Calculations on Y3PtZn2 (space group P-3m1) (on the lattice of Sc3PtZn2) with optB86b-vdW yield a mean density of states in a window of roughly ±0.2 eV centred on EF of 0.589 states/eV per atom.

Calculations on W2Ta (space group C2/m, No. 12) with r2SCAN yield a mean Bader effective charge QB of Ta of 0.59 e and a mean Bader effective charge QB of W of -0.30 e.

Calculations on NiTe2O5 (space group Pnma, No. 62) with r2SCAN+U shifted to the HSE06 gap yield a static index of refraction (electronic only) of 2.13, an electronic dielectric constant of 4.52, an optical constant n at 589 nm of 2.20, a double refraction at long wavelengths of 0.121, a 589 nm birefringence of 0.143 and an Abbe no. of 20.

With r2SCAN+U+rVV10, we obtain for Ge2VBr6 (space group C2/m, No. 12) a saturation magnetization of 0.14 T.

With r2SCAN, we obtain for Ag7Al2 (space group P-3m1) an electronic DOS at the Fermi energy of 0.27 per eV per atom.

With r2SCAN+rVV10 shifted to the HSE06 gap, we obtain for Na2Sc2PaSe6 (space group C2/m) a static index of refraction (electronic only) of 2.40, an electronic dielectric constant of 5.76, an optical constant n at 589 nm of 2.43, a double refraction at long wavelengths of 0.254, a 589 nm birefringence of 0.253 and a direct absorption onset at α = 1 μm⁻¹ of 1.77 eV.

Calculations on MgSr8Ba2 (space group C2/m, No. 12) with r2SCAN yield a hull distance of 44 meV atom⁻¹, a cohesive energy of 1.81 eV per atom and a volumetric mass density of 2.78 g/cm^3.

Calculations on GaAsO3 (space group R3m) with LDA yield a harmonic average of the effective mass of holes over crystal directions of 1.529 m_e, a Voigt–Reuss–Hill shear modulus of 22.60 GPa, a polycrystalline Young's modulus (Hill) of 63.48 GPa, an elastic constant C11 of 239.1 GPa and an elastic constant C12 of 139.0 GPa.